## monoclinic Ba2Au (space group C2/m, #12)
PET-MAD-S 1.6 (machine-learned potential) results
unit-cell volume: 249.4 Å³
number of atoms in the cell: 6